| formula | symmetry | case | functional | remark | result |
|---|---|---|---|---|---|
| cobaltite (CoAsS) | - | (010) surface, no spin | r²SCAN | - | surface energy 0.96 J/m2 |
| cubic double perovskite Sr2MgTeO6 | Fm-3m | - | r²SCAN | - | highest NQR line (O) 1.86 MHz |
| Hf4ZrS6Se4 | P3m1 | at 1 GPa | TPSSh | - | computed smallest direct gap 1.880 eV |
| triclinic ZrTi2O6 | P1 | - | r²SCAN | - | largest Pockels coefficient 4.14 pm/V; largest n3r 57.6 pm/V; largest n3r over the permittivity along the field 0.95 pm/V |
| tetragonal Na2ZnSiSe4 | P4/nbm | - | HSE06 | - | computed band gap 2.58 eV |
| InGa4Te7 | Pmn21 | - | r²SCAN+rVV10 | - | electron density of states mass 1.9 m_e; effective density of conduction states at 300 K 6.6e+19 per cm³; distance to the next conduction band of its spin 0.00 eV; hole mass 2.2 m_e; hole density of states mass 2.9 m_e; effective density of valence states at 300 K 1.2e+20 per cm³ |
| cubic Ba2CrNpO6 | Fm-3m | - | r²SCAN+U | - | nearest neighbours (Cr–O) 2.02 Å; nearest neighbours (Np–O) 2.13 Å; nearest neighbours (Ba–O) 2.93 Å |
| tetragonal La4HfN5 | I4 | - | r²SCAN | - | density 7.79 g/cm³; energy above competing phases 25 meV/atom; cohesive energy 6.21 eV/atom; states at Fermi level 0.21 per eV per atom |
| monoclinic Cd4ZnHgS6 | Cm | - | LDA | - | volume 22.9 Å³/atom |
| rhombohedral ZnHfO3 | R-3c | n-type conduction | r²SCAN with spin–orbit coupling | - | Seebeck coefficient at 300 K (doping 1e+18 per cm³) -380 μV/K; Seebeck coefficient at 300 K (doping 1e+19 per cm³) -192 μV/K; Seebeck coefficient at 300 K (doping 1e+20 per cm³) -59 μV/K |
| monoclinic Ti2PtCu | P2_1/m | - | r²SCAN | metallic, and in good metals electrons carry most of the heat | bulk over shear modulus 2.69; longitudinal sound speed 4.96 km/s; transverse sound speed 2.48 km/s; mean sound speed 2.78 km/s; Debye temperature 337 K; minimum lattice thermal conductivity 0.91 W/(m K) |
| amorphous SiBZrOx (Si:B:Zr = 62:21:17) | - | - | r²SCAN+rVV10 | a learned potential made the glass | harmonic heat capacity (100 K) 0.249 J/(g K); harmonic heat capacity (150 K) 0.382 J/(g K); harmonic heat capacity (200 K) 0.493 J/(g K); harmonic heat capacity (250 K) 0.586 J/(g K); harmonic heat capacity (300 K) 0.664 J/(g K); harmonic heat capacity (400 K) 0.783 J/(g K) |